Computed values

We ran r²SCAN on Er2Ni12Ge7 (P-6) (remark: 4f moments left out) and found that its net magnetic moment is 0.00 μB per formula unit.
We ran r²SCAN+rVV10 on SrY2Al2O7 (I4/mmm) and found that its total spin moment is 0.00 μB per formula unit.
We ran r²SCAN on SrPb3TiVO8 (Amm2) (remark: another spin order may be lower) and found that its total magnetic moment is 1.00 μB/formula unit.
When Cs3SrPu2Cl9 (P-3m1) is calculated with r²SCAN+rVV10, the total spin moment per formula unit is 12.0 μB.
We ran r²SCAN on Ta2WO3 (P4/mmm) and found that its total magnetic moment per formula unit is 0.00 μB.
When TaNb5Co10C4 (P4/m) is calculated with GGA-PBE (remark: another spin order may be lower), the net magnetic moment is 7.24 μB/formula unit.
When Ra6VO8 (Fm-3m) is calculated with r²SCAN, the magnetic moment is 0.00 μB/formula unit.
When beta-Sr2SiO4 (P21/c) is calculated with r²SCAN0, the magnetic moment is 0.00 μB per formula unit.
When NiFe (R-3m) is calculated with GGA-PBEsol, the magnetic moment is 3.19 μB per formula unit.
We ran GGA-PBE on HfVN2 (P4/mmm) (remark: doubtful; another spin order may be lower) and found that its magnetic moment per formula unit is 1.29 μB.
We ran r²SCAN+U on Mn2F3 (P-3m1) and found that its total magnetic moment is 0.00 μB per formula unit.
When AgBi3O6 (P2/m) is calculated with r²SCAN, the total spin moment is 0.00 μB per formula unit.
We ran r²SCAN on Mg3TaO2N2 (R-3m) and found that its total spin moment per formula unit is 0.00 μB.
When AlB2AsO6 (C2) is calculated with r²SCAN, the net moment is 0.00 μB per formula unit.
When Na4BiPu3S8 (R-3m) is calculated with r²SCAN, the magnetic moment is 15.00 μB/formula unit.
We ran r²SCAN on orthorhombic MnCoSi and found that its total magnetic moment is 3.96 μB per formula unit.
We ran GGA-PBEsol on CoCuO4 (I41md) (remark: another spin order may be lower) and found that its magnetic moment is 1.85 μB/formula unit.
We ran r²SCAN+rVV10 on CsTaO3 (P4mm) and found that its magnetic moment is 0.00 μB/formula unit.
When Y2Ni2BeGe2 (I4/mmm) is calculated with r²SCAN+rVV10, the net magnetic moment is 0.8 μB per formula unit.
We ran GGA-PBEsol on VMoMn2Co12 (Imm2) (remark: doubtful: two programs disagree under PBEsol; another spin order may be lower) and found that its magnetic moment is 2.54 μB/formula unit.
We ran r²SCAN on Si11As4 (C2/m) and found that its total magnetic moment is 0.00 μB per formula unit.
We ran r²SCAN+U on CoF2 (P-31m) and found that its total spin moment per formula unit is 1.00 μB.
We ran GGA-PBE on Fe3Zn (Pm-3m) and found that its total spin moment is 7.37 μB/formula unit.
When CoB (Pnma) is calculated with PBE0, the total spin moment is 0.00 μB per formula unit.
When Cs2YF5 (P4/mmm) is calculated with r²SCAN, the total spin moment per formula unit is 0.00 μB.
When ZrOsB (Pmma) is calculated with r²SCAN, the total magnetic moment is 0.00 μB/formula unit.
When FeN (F-43m) is calculated with r²SCAN, the total spin moment is 0.00 μB per formula unit.
We ran r²SCAN on Zr4BN2 (R-3m) (remark: the magnetic order is undecided) and found that its magnetic moment is 0.36 μB per formula unit.
We ran revTPSS on spinel FeCr2O4 (remark: in its own antiferromagnetic order) and found that its net moment is 0.00 μB per formula unit.
We ran r²SCAN on Ca26Pb(O2)27 (I4/mmm) and found that its magnetic moment per formula unit is 0.00 μB.
When orthorhombic Ca2Ge is calculated with r²SCAN, the magnetic moment is 0.00 μB/formula unit.
When BaNiCu4 (P-6m2) is calculated with r²SCAN, the total spin moment is 0.00 μB/formula unit.